First-principles data

We ran r²SCAN+D3(BJ)-ATM+SOC on BaMg₂Si₂O₇ (space group C2/c) (-1% uniaxial strain along [100]) (remark: doubtful) and found that its hole mass (harmonic mean over directions) is 6.098 m_e. When La₃Mg₂Pt₂AuIn (space group Amm2) is calculated with r²SCAN (remark: metallic, and in good metals electrons carry most of the heat), the bulk over shear modulus is 2.82, the longitudinal sound speed is 3.56 km/s, the transverse sound speed is 1.75 km/s, the mean sound speed is 1.96 km/s, the Debye temperature is 202 K and the minimum lattice thermal conductivity is 0.47 W/(m K). We ran r²SCAN on a random solid solution of (GaₓY₁₋ₓ)₂O₃ (x = 0.875) (space group C2/m) and found that its formation energy is -2.3 eV/atom. We ran r²SCAN on LuGaO3 (space group P63/mmc) and found that its bulk modulus is 192 GPa. When Pt₃Cu₂Au (space group Fddd) is calculated with r²SCAN, the field gradient Vzz (Cu) is -1.52 ×10²¹ V/m², the field gradient's asymmetry (Cu) is 0.38, the quadrupole coupling size (Cu) is 8.07 MHz and the highest NQR line (Cu) is 4.13 MHz. When Ba₄PI₂Br (space group P2/m) is calculated with r²SCAN+rVV10, the states at the Fermi level is 0.42 per eV per atom. We ran r²SCAN on NbMoGe (space group Pnma) and found that its states at the Fermi level per eV per atom of its element (Nb 4d) is 0.91, its states at the Fermi level per eV per atom of its element (Mo 4d) is 0.93, its states at the Fermi level per eV per atom of its element (Ge 4s) is 0.011 and its states at the Fermi level per eV per atom of its element (Ge 4p) is 0.094. When TiMo₂TaS₈ (space group P-6m2) (+0.8% uniaxial strain along [1-100]) is calculated with HSE06+D3(BJ) (remark: doubtful: the run may have ended in a false, metastable or unconverged electronic or spin state), the density of states within about 0.4 eV of the Fermi level is 0.176 states/eV per atom. When YBiCl₆ (space group C2) is calculated with r²SCAN + SOC, the r2SCAN gap with the coupling is 3.32 eV. When ZnGa₂Te₃S (space group P1) is calculated with HSE06 + SOC, the undoped conductivity over relaxation time (900 K) is 0.00012 ×10¹⁸ per Ω m s. We ran HSE06 on the tungsten–carbon complex (W_Mo–C_S) in molybdenite (molybdenum(IV) sulfide) (space group P6₃/mmc) and found that its net spin moment (charge 0) is 0 μB and its net spin moment (charge -1) is 1 μB. When Se₂S (space group C2) is calculated with LDA, the calculated smallest direct gap is 1.307 eV.